[DFT (r2SCAN)] In2 La6 N1 [Fm-3m, #225] (remark: metallic, and in good metals electrons carry most of the heat): Pugh ratio (K/G) = 1.45, longitudinal speed of sound = 3.52 km/s, transverse wave speed cT = 2.11 km/s, Debye velocity = 2.33 km/s, Debye characteristic temperature = 223 K, κ_min = 0.44 W/mK
[DFT (r2SCAN)] Cd2GeSiP4 [I-4], (102) surface: surface energy σ = 0.79 J/m2
[r2SCAN+rVV10] Nb21S8 (110) [I4/m]/As2Te3 (201) [C2/m] stack: shortest nearest-neighbour distance across the interface = 2.53 Å, interface dipole potential step ΔV = -1.12 eV
[r2SCAN+U] Li6CuCl8 [I4/mmm]: distance to the convex hull = 10 meV/atom, ρ = 2.42 g/cm^3
[r2SCAN+D4] Ga4 Ge3 Se4 Si1 [P-3m1, #164]: net spin moment = 0.00 Bohr magnetons per atom
[DFT (r2SCAN)] As1 Ba4 Pt1 [I4/mcm, #140]: net spin moment = 0.07 Bohr magnetons per atom
[r2SCAN+U] Br6 K1 Pu1 Tl1 [P-31c, #163]: distance to the convex hull = 41 meV/atom, ρ = 4.46 g/cm^3
[r2SCAN+rVV10] rocksalt gadolinium monotelluride: maximum spin moment within an atomic sphere = 7.15 Bohr magnetons
[DFT (r2SCAN)] Sr1 Y5 Zn6 [Cmmm, #65]: mean imaginary part of the interband dielectric function from 800 to 2500 nm = 21
[r2SCAN+rVV10] R-3m KNdTe2(0001) on Fm-3m CaF2(111): work of separation W_sep = 0.170 J/m2, shortest nearest-neighbour distance across the interface = 2.71 Å, interface dipole potential step ΔV = -0.346 eV
[hybrid DFT (HSE06)] YPdLi4 [F-43m]: volume per atom = 17.4 A^3/atom
[DFT-PBEsol] Ba1 Cd1 O2 [Pnma, #62]: formation energy = -1.90 eV atom⁻¹